Computed values

When Bi<sub>6</sub>MgO<sub>7</sub>(PO<sub>4</sub>)<sub>2</sub> (C2) is calculated with r2SCAN, the zz component of the Mg electric-field-gradient tensor in its principal axis system is 1.89 ×10²¹ V/m², the Mg-site field-gradient asymmetry parameter is 0.80, the magnitude of C<sub>Q</sub>(Mg) is 9.11 MHz and the highest Mg NQR frequency is 2.49 MHz.
When Sc<sub>4</sub>AuC<sub>2</sub>Bi (P-6m2) is calculated with r2SCAN, the zz component of the C electric-field-gradient tensor in its principal axis system is 0.59 ×10²¹ V/m², the C-site field-gradient asymmetry parameter is 0.00, the zz component of the Bi electric-field-gradient tensor in its principal axis system is -81.0 ×10²¹ V/m², the Bi-site field-gradient asymmetry parameter is 0.00, the magnitude of C<sub>Q</sub>(Bi) is 826 MHz and the highest Bi NQR frequency is 138 MHz.
When K<sub>2</sub>TlCeS<sub>4</sub> (P2/m) is calculated with r²SCAN+rVV10, the zz component of the Tl electric-field-gradient tensor in its principal axis system is 10.2 ×10²¹ V/m² and the Tl-site field-gradient asymmetry parameter is 0.47.
We ran r²SCAN+rVV10 on TiSbSe<sub>3</sub> (Pnma) and found that its zz component of the Ti electric-field-gradient tensor in its principal axis system is -4.39 ×10²¹ V/m², its Ti-site field-gradient asymmetry parameter is 0.20, its magnitude of C<sub>Q</sub>(Ti) is 26.2 MHz, its highest Ti NQR frequency is 5.59 MHz, its zz component of the Sb electric-field-gradient tensor in its principal axis system is -21.4 ×10²¹ V/m² and its Sb-site field-gradient asymmetry parameter is 0.26.
We ran r2SCAN on Fe<sub>2</sub>NiPd<sub>6</sub> (Fmmm) and found that its zz component of the Fe electric-field-gradient tensor in its principal axis system is -1.05 ×10²¹ V/m², its Fe-site field-gradient asymmetry parameter is 0.63, its zz component of the Ni electric-field-gradient tensor in its principal axis system is 0.71 ×10²¹ V/m², its Ni-site field-gradient asymmetry parameter is 1, its magnitude of C<sub>Q</sub>(Ni) is 2.77 MHz and its highest Ni NQR frequency is 1.60 MHz.
When Sc<sub>3</sub>Fe<sub>8</sub>Zn (R3m) is calculated with r2SCAN, the zz component of the Zn electric-field-gradient tensor in its principal axis system is -0.05 ×10²¹ V/m², the Zn-site field-gradient asymmetry parameter is 0.00, the magnitude of C<sub>Q</sub>(Zn) is 0.154 MHz and the highest Zn NQR frequency is 0.046 MHz.
We ran r2SCAN on Rb2Mo3O9(SeO3) (P63) and found that its zz component of the Mo electric-field-gradient tensor in its principal axis system is 7.82 ×10²¹ V/m², its Mo-site field-gradient asymmetry parameter is 0.40, its magnitude of C<sub>Q</sub>(Mo) is 4.16 MHz, its highest Mo NQR frequency is 1.21 MHz, its zz component of the Se electric-field-gradient tensor in its principal axis system is -37.7 ×10²¹ V/m² and its Se-site field-gradient asymmetry parameter is 0.00.
We ran r2SCAN on Ba2AlSn2F11 (P32) and found that its zz component of the Al electric-field-gradient tensor in its principal axis system is 0.78 ×10²¹ V/m², its Al-site field-gradient asymmetry parameter is 0.98, its magnitude of C<sub>Q</sub>(Al) is 2.76 MHz and its highest Al NQR frequency is 0.732 MHz.
When Cs2RbK3I6 (C2/m) is calculated with r²SCAN+rVV10, the zz component of the Cs electric-field-gradient tensor in its principal axis system is -2.49 ×10²¹ V/m², the Cs-site field-gradient asymmetry parameter is 0.27, the magnitude of C<sub>Q</sub>(Cs) is 0.206 MHz, the highest Cs NQR frequency is 0.044 MHz, the zz component of the Rb electric-field-gradient tensor in its principal axis system is -1.11 ×10²¹ V/m² and the Rb-site field-gradient asymmetry parameter is 0.48.
We ran r2SCAN on icosahedral boron arsenide (B<sub>6</sub>As) and found that its zz component of the As electric-field-gradient tensor in its principal axis system is 19.6 ×10²¹ V/m², its As-site field-gradient asymmetry parameter is 0.00, its magnitude of C<sub>Q</sub>(As) is 147 MHz and its highest As NQR frequency is 73.6 MHz.
We ran r2SCAN on MnPt<sub>2</sub> (Cmcm) and found that its zz component of the Mn electric-field-gradient tensor in its principal axis system is -1.80 ×10²¹ V/m², its Mn-site field-gradient asymmetry parameter is 0.77, its magnitude of C<sub>Q</sub>(Mn) is 14.3 MHz and its highest Mn NQR frequency is 3.95 MHz.
We ran r2SCAN on YNiHf<sub>2</sub>N<sub>4</sub> (Cmcm) and found that its zz component of the Hf electric-field-gradient tensor in its principal axis system is 4.37 ×10²¹ V/m², its Hf-site field-gradient asymmetry parameter is 0.25, its magnitude of C<sub>Q</sub>(Hf) is 356 MHz and its highest Hf NQR frequency is 75.9 MHz.
We ran r2SCAN on Ba<sub>2</sub>EuNbO<sub>6</sub> (C2/c) and found that its zz component of the Ba electric-field-gradient tensor in its principal axis system is -3.89 ×10²¹ V/m², its Ba-site field-gradient asymmetry parameter is 0.68, its magnitude of C<sub>Q</sub>(Ba) is 22.2 MHz, its highest Ba NQR frequency is 11.9 MHz, its zz component of the Nb electric-field-gradient tensor in its principal axis system is 0.37 ×10²¹ V/m² and its Nb-site field-gradient asymmetry parameter is 0.79.
We ran r2SCAN on La6Ge2VS14 (P3) and found that its zz component of the V electric-field-gradient tensor in its principal axis system is 0.061 ×10²¹ V/m², its V-site field-gradient asymmetry parameter is 0.01, its magnitude of C<sub>Q</sub>(V) is 0.077 MHz and its highest V NQR frequency is 0.016 MHz.
We ran r2SCAN on DyTaO<sub>4</sub> (dysprosium tantalate) (C2/c) and found that its zz component of the Ta electric-field-gradient tensor in its principal axis system is -25.9 ×10²¹ V/m², its Ta-site field-gradient asymmetry parameter is 0.22, its magnitude of C<sub>Q</sub>(Ta) is 1987 MHz and its highest Ta NQR frequency is 424 MHz.
We ran r2SCAN on CsHgF4 (C2/c) and found that its zz component of the Cs electric-field-gradient tensor in its principal axis system is 4.26 ×10²¹ V/m², its Cs-site field-gradient asymmetry parameter is 0.82, its magnitude of C<sub>Q</sub>(Cs) is 0.353 MHz and its highest Cs NQR frequency is 0.070 MHz.
When LiCr<sub>2</sub>PaO<sub>8</sub> (I-4m2) is calculated with r2SCAN, the zz component of the Li electric-field-gradient tensor in its principal axis system is 0.043 ×10²¹ V/m², the Li-site field-gradient asymmetry parameter is 0.00, the magnitude of C<sub>Q</sub>(Li) is 0.041 MHz and the highest Li NQR frequency is 0.021 MHz.
We ran r2SCAN on Mg<sub>5</sub>Ga<sub>4</sub>Al<sub>4</sub> (I4/m) and found that its zz component of the Al electric-field-gradient tensor in its principal axis system is 0.86 ×10²¹ V/m², its Al-site field-gradient asymmetry parameter is 0.16, its magnitude of C<sub>Q</sub>(Al) is 3.06 MHz and its highest Al NQR frequency is 0.914 MHz.
When Y5AgS4 (C2/m) is calculated with r2SCAN, the zz component of the Ag electric-field-gradient tensor in its principal axis system is -4.47 ×10²¹ V/m² and the Ag-site field-gradient asymmetry parameter is 0.11.
We ran r2SCAN on La2ScRhPd2Sn3 (Amm2) and found that its zz component of the La electric-field-gradient tensor in its principal axis system is 6.77 ×10²¹ V/m², its La-site field-gradient asymmetry parameter is 0.27, its magnitude of C<sub>Q</sub>(La) is 33.7 MHz, its highest La NQR frequency is 7.17 MHz, its zz component of the Sc electric-field-gradient tensor in its principal axis system is -0.74 ×10²¹ V/m² and its Sc-site field-gradient asymmetry parameter is 0.18.
When HfPdCuSi<sub>2</sub> (I-4m2) is calculated with r2SCAN, the zz component of the Hf electric-field-gradient tensor in its principal axis system is 6.13 ×10²¹ V/m², the Hf-site field-gradient asymmetry parameter is 0.00, the magnitude of C<sub>Q</sub>(Hf) is 499 MHz, the highest Hf NQR frequency is 107 MHz, the zz component of the Cu electric-field-gradient tensor in its principal axis system is 1.64 ×10²¹ V/m² and the Cu-site field-gradient asymmetry parameter is 0.00.
We ran r2SCAN on Cs<sub>2</sub>RbFe(CN)<sub>6</sub> (P2<sub>1</sub>/c) and found that its zz component of the Cs electric-field-gradient tensor in its principal axis system is -3.48 ×10²¹ V/m², its Cs-site field-gradient asymmetry parameter is 0.86, its magnitude of C<sub>Q</sub>(Cs) is 0.288 MHz, its highest Cs NQR frequency is 0.057 MHz, its zz component of the Rb electric-field-gradient tensor in its principal axis system is -1.73 ×10²¹ V/m² and its Rb-site field-gradient asymmetry parameter is 0.89.
We ran r2SCAN on Sr2PdIn2 (C2/m) and found that its zz component of the Pd electric-field-gradient tensor in its principal axis system is -5.57 ×10²¹ V/m², its Pd-site field-gradient asymmetry parameter is 0.63, its magnitude of C<sub>Q</sub>(Pd) is 89.0 MHz and its highest Pd NQR frequency is 25.0 MHz.
We ran r²SCAN+rVV10 on Sb<sub>2</sub>OF<sub>8</sub> (P2/c) and found that its zz component of the O electric-field-gradient tensor in its principal axis system is 16.9 ×10²¹ V/m², its O-site field-gradient asymmetry parameter is 0.28, its magnitude of C<sub>Q</sub>(O) is 10.5 MHz and its highest O NQR frequency is 3.09 MHz.
We ran r2SCAN on Ba<sub>2</sub>HoTaO<sub>6</sub> (barium holmium tantalate) (I4/m) and found that its zz component of the Ba electric-field-gradient tensor in its principal axis system is -2.23 ×10²¹ V/m², its Ba-site field-gradient asymmetry parameter is 0.00, its magnitude of C<sub>Q</sub>(Ba) is 12.7 MHz, its highest Ba NQR frequency is 6.37 MHz, its zz component of the Ta electric-field-gradient tensor in its principal axis system is 0.194 ×10²¹ V/m² and its Ta-site field-gradient asymmetry parameter is 0.00.
When Ti2Nb4Al3C3 (C2/c) is calculated with r2SCAN, the zz component of the Ti electric-field-gradient tensor in its principal axis system is 1.56 ×10²¹ V/m², the Ti-site field-gradient asymmetry parameter is 0.25, the magnitude of C<sub>Q</sub>(Ti) is 9.33 MHz and the highest Ti NQR frequency is 1.99 MHz.
We ran r2SCAN on kurgantaite SrCaB<sub>5</sub>O<sub>9</sub>Cl·H<sub>2</sub>O and found that its zz component of the Sr electric-field-gradient tensor in its principal axis system is 10.3 ×10²¹ V/m², its Sr-site field-gradient asymmetry parameter is 0.64, its magnitude of C<sub>Q</sub>(Sr) is 75.8 MHz, its highest Sr NQR frequency is 12.2 MHz, its zz component of the Ca electric-field-gradient tensor in its principal axis system is -1.58 ×10²¹ V/m² and its Ca-site field-gradient asymmetry parameter is 0.56.
We ran r²SCAN+rVV10 on NaTlI2 (R-3m) and found that its zz component of the Na electric-field-gradient tensor in its principal axis system is 0.072 ×10²¹ V/m², its Na-site field-gradient asymmetry parameter is 0.00, its magnitude of C<sub>Q</sub>(Na) is 0.180 MHz, its highest Na NQR frequency is 0.090 MHz, its zz component of the Tl electric-field-gradient tensor in its principal axis system is -3.10 ×10²¹ V/m² and its Tl-site field-gradient asymmetry parameter is 0.00.
We ran r2SCAN on RaCa<sub>2</sub>Y<sub>6</sub>O<sub>12</sub> (P-6) and found that its zz component of the Ra electric-field-gradient tensor in its principal axis system is 63.5 ×10²¹ V/m² and its Ra-site field-gradient asymmetry parameter is 0.00.
We ran r²SCAN+rVV10 on PdAuTe4 (P2/m) and found that its zz component of the Pd electric-field-gradient tensor in its principal axis system is 1.59 ×10²¹ V/m², its magnitude of C<sub>Q</sub>(Pd) is 25.4 MHz and its highest Pd NQR frequency is 7.56 MHz.
We ran r2SCAN on BaSrCuGeSi<sub>2</sub> (Fmmm) and found that its zz component of the Ge electric-field-gradient tensor in its principal axis system is 5.97 ×10²¹ V/m², its Ge-site field-gradient asymmetry parameter is 0.39, its magnitude of C<sub>Q</sub>(Ge) is 28.3 MHz, its highest Ge NQR frequency is 4.66 MHz, its zz component of the Si electric-field-gradient tensor in its principal axis system is 2.52 ×10²¹ V/m² and its Si-site field-gradient asymmetry parameter is 0.29.
We ran r2SCAN on La<sub>8</sub>RuRh<sub>2</sub>Pt (P2/m) and found that its zz component of the Ru electric-field-gradient tensor in its principal axis system is -5.48 ×10²¹ V/m², its Ru-site field-gradient asymmetry parameter is 0.50, its magnitude of C<sub>Q</sub>(Ru) is 60.9 MHz, its highest Ru NQR frequency is 17.5 MHz, its zz component of the Rh electric-field-gradient tensor in its principal axis system is 5.60 ×10²¹ V/m² and its Rh-site field-gradient asymmetry parameter is 0.89.